Simulation summary

r²SCAN+rVV10 run on Rb2PaI5F (I4mm, #107) finished: nearest neighbours (Pa–F) = 2.06 Å, nearest neighbours (Pa–I) = 2.98 Å, nearest neighbours (Rb–I) = 4.00 Å
PET-MAD-S 1.6+D3(BJ) (machine-learned potential) run on SnS2 (stannic sulfide) (R-3m, #166), ε_[1-100] = +4.5%, uniaxial finished: lowest optical phonon at the zone centre (negative if imaginary) = 23.73 cm⁻¹
r²SCAN run on BaCr5Fe3 (P-3m1, #164) finished: energy of formation = 0.18 eV per atom
r²SCAN+rVV10 run on Na4Ba3P4 (Immm, #71) finished: field gradient Vzz (Na) = 0.47 ×10²¹ V/m², field gradient's asymmetry (Na) = 0.97, quadrupole coupling size (Na) = 1.19 MHz, highest NQR line (Na) = 0.679 MHz
r²SCAN+rVV10 run on RuB2(110) [Pmmn]/Pb2OClF(001) [Cmme] junction finished: shortest distance across = 1.43 Å, interface dipole = 0.36 eV
HSE06+D3(BJ) run on CN6O (Pnma, #62), at a pressure of 3 GPa finished: onset of strong absorption (10 per μm) = 4.775 eV, reflectance at 589 nm = 10.95 %, refractive index at 589 nm = 1.989, extinction coefficient at 589 nm = 0.000, refractive index at 193 nm = 1.225, extinction coefficient at 193 nm = 0.568
r²SCAN run on Ba2VS3F2 (Pnma, #62), T = 600 K finished: lattice thermal conductivity = 1.2 W/(m K), isotopically pure lattice thermal conductivity = 1.2 W/(m K), lattice thermal conductivity in 100 nm grains = 0.98 W/(m K), lattice thermal diffusivity = 0.69 mm²/s, isochoric heat capacity = 1.75 MJ/(m³ K), heat capacity weighted anharmonic linewidth percent of frequency = 5.2
r²SCAN+rVV10 run on K2ZnSbH (P21/m, #11) finished: field gradient Vzz (Zn) = 14.7 ×10²¹ V/m², field gradient's asymmetry (Zn) = 0.02, quadrupole coupling size (Zn) = 43.4 MHz, highest NQR line (Zn) = 13.0 MHz, field gradient Vzz (Sb) = 11.2 ×10²¹ V/m², field gradient's asymmetry (Sb) = 0.41
r²SCAN+U run on Rb2MnSnO4 (I-4, #82) finished: net moment = 0.00 μB per atom
SevenNet-l3i5 (machine-learned potential) run on Hf4CoAg (P4/mmm, #123) finished: lowest optical phonon at the zone centre (negative if imaginary) = 31.50 cm⁻¹
PBEsol run on YIr6Ge3Si (P-6m2, #187) finished: density of states within about 0.4 eV of the Fermi level = 0.362 states/eV per atom
PET-OMAD-S (machine-learned potential) run on Ti3Ru5 (P-6m2, #187) finished: lowest optical phonon at the zone centre (negative if imaginary) = -69.26 cm⁻¹
r²SCAN run on YZrGe (I4/mmm, #139) finished: magnetisation = 0.12 T, spin polarisation at Fermi level = -4 %
r²SCAN+U run on Li4Mn3V(PO4)4 (Pm) finished: electron density of states mass = 0.39 m_e, effective density of conduction states at 300 K = 6.1e+18 per cm³, distance to the next conduction band of its spin = 0.56 eV, distance to the conduction bottom of the other spin = 0.04 eV, hole mass = 13 m_e, hole density of states mass = 8.1 m_e
r²SCAN+rVV10 run on KTaOI4 (C2, #5) finished: hole density of states mass = 2.6 m_e, effective density of valence states at 300 K = 1e+20 per cm³, distance to the next valence band = 0.16 eV
r²SCAN run on V6WMn2 (C2/m, #12) finished: absorption of a small sphere in water (400 to 700 nm) = 9.5 μm²/μm³, absorption of a small sphere in water (700 to 1350 nm) = 3.8 μm²/μm³